KBSe3 (#9)
functional: r²SCAN+rVV10
unit cell volume: 498.6 Å³
number of formula units Z: 4

BaPbZrNbO6 (F-43m)
functional: MACE-MPA-0 (machine-learned potential)
unit cell volume (Z = 4): 587.1 Å³
volume per atom: 14.68 Å³

LiZnN (F-43m)
functional: PBE+D3
unit cell volume: 115.8 Å³
number of atoms in the cell: 12
volume per atom: 9.646 Å³

Al6Cu3Fe (#156)
functional: DFT-r2SCAN
unit cell volume (Z = 1): 143.2 Å³

Sc4SbTe4 (#12)
functional: DFT-PBEsol
unit cell volume (18 atoms): 478.3 Å³

CuMoCa2N2 (#47)
functional: DFT-PBEsol
remark: doubtful: it relaxed to a cell whose proportions differ from the given one's by over 8%
unit cell volume: 95.87 Å³
number of atoms in the cell: 6
volume per atom: 15.98 Å³

SnZnCSe (#24)
functional: DFT-PBE
unit cell volume (Z = 4): 318.3 Å³

SnHg2GeAs4 (#121)
functional: DFT-HSE06
unit cell volume: 430.6 Å³
number of formula units Z: 2
volume per atom: 26.91 Å³

InCu2YBa2O7 (#123)
functional: r²SCAN+U
unit cell volume (13 atoms): 184.5 Å³

VCrRbCl6 (#149)
functional: PET-OMat-S (machine-learned potential)
unit cell volume: 258.7 Å³
number of formula units Z: 1

VNbO5 (#10)
functional: DFT-r2SCAN
unit cell volume: 212.4 Å³
number of formula units Z: 2

Rb2HgGeSe4 (I-4)
functional: DFT (LDA)
unit cell volume: 479.4 Å³
number of formula units Z: 2

TaW (#227)
functional: DFT (LDA)
unit cell volume: 257.9 Å³
number of formula units Z: 8
volume per atom: 16.12 Å³

YSI (#166)
functional: optB86b-vdW
unit cell volume (hexagonal axes): 556.7 Å³
number of formula units Z: 6

W3Te4 (#176)
functional: SOGGA
unit cell volume: 319.8 Å³
number of formula units Z: 2
volume per atom: 22.84 Å³

GaAuO3 (#51)
functional: r²SCAN+rVV10
unit cell volume: 129.8 Å³
number of formula units Z: 2

IrRuGe2 (#123)
functional: DFT (LDA)
unit cell volume (4 atoms): 55.36 Å³

SbSeCl (#166)
functional: rVV10
unit cell volume (hexagonal axes): 517.7 Å³
number of atoms in the cell: 18

Pd5Cu (P-6m2)
functional: DFT-HSE06
unit cell volume (Z = 1): 87.25 Å³

Ti3Ru3BeGe2 (P-62m)
functional: DFT-r2SCAN
unit cell volume: 123.1 Å³
number of atoms in the cell: 9

SnC (tin carbide) (#10)
functional: DFT-PBEsol
remark: doubtful: it relaxed to a cell whose proportions differ from the given one's by over 8%
unit cell volume: 90.28 Å³
number of formula units Z: 2

V5MoSi2 (P-4m2)
functional: DFT-r2SCAN
unit cell volume: 104.6 Å³
number of atoms in the cell: 8
volume per atom: 13.08 Å³

Ac3V2N6 (I4/mmm)
functional: DFT-r2SCAN
unit cell volume: 329.1 Å³
number of atoms in the cell: 22

V3Ta2WC3 (#156)
functional: r²SCAN+SOC
unit cell volume: 108.8 Å³
number of formula units Z: 1
volume per atom: 12.09 Å³